Calculated properties

[r2SCAN+U+rVV10] Fr3Mn2Br7 (I4/mmm): Neel temperature = 39 K, mean field temperature = 79 K, Curie Weiss temperature = -107 K, magnon bandwidth = 8.0 meV, fastest magnon speed = 4.4 km/s
[r2SCAN] monoclinic Na4LiOsO6 (C2/m): Neel temperature = 36 K, mean field temperature = 50 K, Curie Weiss temperature = 17 K, magnon bandwidth = 42 meV, fastest magnon speed = 8.8 km/s, slowest magnon speed = 4.0 km/s
[r2SCAN+rVV10] KGdHgS3 (Cmcm): Neel temperature = 2.5 K, mean field temperature = 7.0 K, Curie Weiss temperature = -7.9 K, magnon bandwidth = 0.52 meV, fastest magnon speed = 0.27 km/s
[r2SCAN] tetragonal BaLaBiCuO5 (P4mm): Neel temperature = 158 K, mean field temperature = 320 K, Curie Weiss temperature = -237 K, magnon bandwidth = 308 meV, fastest magnon speed = 120 km/s